DFT results

crystal, case, method, remark, result
cubic Y3Al5O12(110) covered by C15 PrMg2(110), -, r2SCAN+rVV10 with HSE06 band edges, this method failed a lab check: a barrier's change between two metals on one substrate; 4f levels left out, φ_Bn 1.43 eV; φ_Bp 4.82 eV
C49-TiSi2/4H-SiC(000-1) Schottky contact, -, r2SCAN with HSE06 band edges, this method failed its lab check, φ_Bn 0.62 eV; φ_Bp 2.52 eV
hexagonal AgCoO2(0001) covered by cementite-type Cr3C(010), -, r2SCAN+rVV10 with HSE06 band edges, this method failed a lab check: a barrier's change between two metals on one substrate, φ_Bn 1.50 eV; φ_Bp 1.30 eV
enargite-type Cu3PSe4(010) covered by hexagonal Ti5Si3(0001), -, r2SCAN+rVV10 with HSE06 band edges, this method failed a lab check: a barrier's change between two metals on one substrate, φ_Bn 0.694 eV; φ_Bp 0.378 eV
NiSi on SiGe(001), -, r2SCAN with HSE06 band edges, -, φ_Bn 0.705 eV; φ_Bp 0.330 eV
"Rh2Si on Si(111), with segregated Bi", -, r2SCAN with HSE06 band edges, this method failed its lab check, φ_Bn 0.52 eV; φ_Bp 0.60 eV
rhombohedral BaGeF6(11-20) covered by cubic LaMg(110), -, r2SCAN+rVV10 with HSE06 band edges, this method failed a lab check: a barrier's change between two metals on one substrate, φ_Bn 0.51 eV; φ_Bp 8.05 eV
R32 Ni3Se2(10-11) on F-43m AlAs(110), -, r2SCAN+rVV10 with HSE06 band edges, this method failed a lab check: a barrier's change between two metals on one substrate, φ_Bn 0.64 eV; φ_Bp 1.34 eV
"R-3m Sb(0001) on P-3m1 MgBr2(0001), fit 2", -, r2SCAN+rVV10 with HSE06 band edges, this method failed a lab check: a barrier's change between two metals on one substrate, φ_Bn 1.87 eV; φ_Bp 3.59 eV
Bi(0001) on ZrO2-terminated cubic perovskite-type BaZrO3(001), -, r2SCAN+rVV10 with HSE06 band edges, -, φ_Bn 2.65 eV
Yb on BeTe(001), -, r2SCAN with HSE06 band edges, this method failed a lab check: a barrier's change between two contacts on one III–V crystal; this method failed a lab check: a barrier's change between two nitrides or other such compounds on Si or Ge, φ_Bn 0.669 eV; φ_Bp 1.74 eV
Pnma SrNbO3(100) on R-3m CdCN2(11-20), -, r2SCAN+rVV10 with HSE06 band edges, this method failed a lab check: a barrier's change between two metals on one substrate, φ_Bn 1.62 eV; φ_Bp 1.97 eV
rhombohedral CdCN2(01-12) covered by fcc Al(100), -, r2SCAN+rVV10 with HSE06 band edges, this method failed a lab check: a barrier's change between two metals on one substrate, φ_Bn 1.31 eV; φ_Bp 2.29 eV
Fm-3m Ag(110) on I4/mmm Nd2O2Te(103), -, r2SCAN+rVV10 with HSE06 band edges, this method failed a lab check: a barrier's change between two metals on one substrate; 4f levels left out, φ_Bn 0.651 eV; φ_Bp 1.52 eV
InSe(0001) (P63/mmc) covered by cubic Ca(111), -, r2SCAN+rVV10 with HSE06 band edges, this method failed a lab check: a barrier's change between two metals on one substrate, φ_Bn 0.94 eV; φ_Bp 0.18 eV
LaGe on Ge(110), -, r2SCAN with HSE06 band edges, -, φ_Bn 0.65 eV; φ_Bp 0.00 eV
Sc2Sn2O7/4H-SiC insulator-semiconductor interface, -, r2SCAN with hybrid band edges, a learned potential made the glass; this method failed a lab check: barrier for electrons, conduction band offset (Sc2Sn2O7 relative to 4H-SiC) -1.061 eV
Ba(110) on baryte-type BaSO4(001), -, r2SCAN+rVV10 with HSE06 band edges, -, φ_Bn 1.84 eV
wurtz-kesterite Ag2ZnSiS4(010) covered by tetragonal TiAl(101), -, r2SCAN+rVV10 with HSE06 band edges, this method failed a lab check: a barrier's change between two metals on one substrate, φ_Bn 1.29 eV; φ_Bp 1.69 eV
amorphous Al0.7Lu0.3O0.91N0.39 on GaN, -, r2SCAN with hybrid band edges, a learned potential made the glass; this method failed a lab check: barrier for electrons, conduction band offset (Al0.7Lu0.3O0.91N0.39 relative to GaN) 1.542 eV
Pm-3m TmAu(110) on F-43m ZnSe(110), -, r2SCAN+rVV10 with HSE06 band edges, this method failed a lab check: a barrier's change between two metals on one substrate; 4f levels left out, φ_Bn 0.64 eV; φ_Bp 1.70 eV
zinc-blende BeTe(110) covered by monoclinic NbAs2(20-1), -, r2SCAN+rVV10 with HSE06 band edges, this method failed a lab check: a barrier's change between two metals on one substrate, φ_Bn 1.43 eV; φ_Bp 0.949 eV
cubic C(110) covered by tetragonal Mo3B2(201), -, r2SCAN+rVV10 with HSE06 band edges, this method failed a lab check: a barrier's change between two metals on one substrate, φ_Bn 4.28 eV; φ_Bp 1.03 eV
cubic AlP(100) covered by C15 NdMg2(100), -, r2SCAN+rVV10 with HSE06 band edges, this method failed a lab check: a barrier's change between two metals on one substrate; 4f levels left out, φ_Bn 0.470 eV; φ_Bp 1.79 eV
cubic SiC2N4(110) covered by bcc Nb(110), -, r2SCAN+rVV10 with HSE06 band edges, this method failed a lab check: a barrier's change between two metals on one substrate, φ_Bn 2.66 eV; φ_Bp 2.91 eV
HfGa3 on 6H-SiC(000-1), -, r2SCAN with HSE06 band edges, this method failed its lab check, φ_Bn 1.33 eV; φ_Bp 1.58 eV
P in place of Si at the interface of C49-TiSi2(010) on Si(001), 1.69×10¹⁴ per cm², r²SCAN, an idealized interface; this method failed its lab check, Schottky barrier height for electrons 0.46 eV; Schottky barrier height for holes 0.32 eV
cubic AlAs(100) covered by cubic ThN(100), -, r2SCAN+rVV10 with HSE06 band edges, this method failed a lab check: a barrier's change between two metals on one substrate, φ_Bn 0.79 eV; φ_Bp 1.19 eV
hexagonal AlN(0001)A covered by hexagonal Ti2GaC(0001), -, r2SCAN+rVV10 with HSE06 band edges, this method failed a lab check: a barrier's change between two metals on one substrate, φ_Bn 2.91 eV; φ_Bp 2.74 eV
Pt/Cd2SeTe(001) Schottky contact, -, r2SCAN with HSE06 band edges, this method failed a lab check: a barrier's change between two contacts on one III–V crystal; this method failed a lab check: a barrier's change between two nitrides or other such compounds on Si or Ge, φ_Bn 0.159 eV; φ_Bp 0.938 eV
trigonal Ge2Sb2Te5(0001) covered by cubic ZrB12(100), -, r2SCAN+rVV10 with HSE06 band edges, this method failed a lab check: a barrier's change between two metals on one substrate, φ_Bn 0.0434 eV; φ_Bp 0.289 eV
P6/mmm AlB2(10-12) on I-42d AgGaTe2(110), -, r2SCAN+rVV10 with HSE06 band edges, this method failed a lab check: a barrier's change between two metals on one substrate, φ_Bn 0.497 eV; φ_Bp 0.562 eV